1. orthorhombic Sr$_{6}$PtAg$_{5}$ in No. 65: DFT-r2SCAN states at the Fermi level 0.70 per eV per atom
2. hexagonal Mg$_{3}$PtAu$_{2}$Ga$_{3}$ in No. 189: DFT-r2SCAN states at Fermi level with spin-orbit coupling 0.34 per eV per atom
3. monoclinic holmium pentaphosphide in No. 11, calculated at 300 K: DFT-r2SCAN cubic forces at classical thermal displacements percent of harmonic 16, four phonon percent of heat carrying phonons scattering 3, tunnelling percent of conductivity 1
4. tetragonal YPt$_{7}$Sn$_{2}$Ge$_{2}$ in No. 139: DFT-r2SCAN electrons per atom (filled shells, Y 4d) 2.3, band centre from the Fermi level (filled shells, Y 4d) -3.43 eV, electrons per atom (filled shells, Pt 5d) 9.0, band centre from the Fermi level (filled shells, Pt 5d) -3.25 eV, electrons per atom (filled shells, Sn 5s) 1.6, band centre from the Fermi level (filled shells, Sn 5s) -6.99 eV
5. monoclinic K$_{3}$Sc$_{2}$NpTe$_{6}$ in No. 12: r2SCAN+rVV10 field gradient Vzz (Sc) -0.167 ×10²¹ V/m², field gradient's asymmetry (Sc) 0.75, quadrupole coupling size (Sc) 0.886 MHz, highest NQR line (Sc) 0.179 MHz
6. monoclinic InGaB$_{2}$N$_{3}$Sb in No. 8: DFT-r2SCAN lowest optical phonon at the zone centre (negative if imaginary) 32.84 cm⁻¹
7. monoclinic La$_{3}$Mg$_{7}$Al$_{4}$ in No. 12: DFT-r2SCAN elastic constant (C44) 49.0 GPa, elastic constant (C55) 19.4 GPa, elastic constant (C66) 41.9 GPa, elastic constant (C15) -3.4 GPa, elastic constant (C25) -6.3 GPa, elastic constant (C35) 15.2 GPa
8. hexagonal TiCrC in No. 189: DFT-r2SCAN absorption of a small sphere in water (400 to 700 nm) 9.4 μm²/μm³, absorption of a small sphere in water (700 to 1350 nm) 2.7 μm²/μm³
9. Sc2Hf2N3 in C2/m: DFT-r2SCAN permittivity at 633 nm (ε1) 1.5, permittivity at 633 nm (ε2) 17
10. tetragonal La$_{2}$Pd$_{4}$AgAl$_{3}$ in No. 115: DFT-r2SCAN width of hyperbolic range 0.00 eV, mean interband ε2 from 800 to 2500 nm 39
11. scheelite-type silver pertechnetate: DFT-r2SCAN bulk over shear modulus 3.69, longitudinal sound speed 3.51 km/s, transverse sound speed 1.57 km/s, mean sound speed 1.77 km/s, Debye temperature 221 K, minimum lattice thermal conductivity 0.65 W/(m K)
12. 2H-SiC in P63mc, interstitial C: r2SCAN with HSE06 band edges zero phonon line (electron capture at charge +1) 1.68 eV, relaxation energy (electron capture at charge +1) 0.44 eV, mean phonon energy (electron capture at charge +1) 117 meV, lower bound on the Huang Rhys factor (electron capture at charge +1) 3.7, classical barrier to nonradiative capture (electron capture at charge +1) 0.89 eV, emission peak if radiative (electron capture at charge +1) 1.25 eV
13. monoclinic TiV$_{3}$O$_{9}$ in No. 15, (110) surface, terminated by O over O, O and V: DFT-r2SCAN work function 6.3 eV
14. monoclinic Au$_{4}$H$_{4}$SeS$_{3}$ in No. 8: r2SCAN+D3(BJ) volume 19 Å³/atom
15. Pd2AuF8 in C2/m: DFT-HSE06 sizes of the largest moments within atomic spheres (Pd) 0.60 μB, sizes of the largest moments within atomic spheres (Au) 0.58 μB
16. orthorhombic Ir$_{3}$Ni$_{2}$GeSi$_{4}$ in No. 38: DFT (LDA) density of states within about 0.2 eV of the Fermi level 0.450 states/eV per atom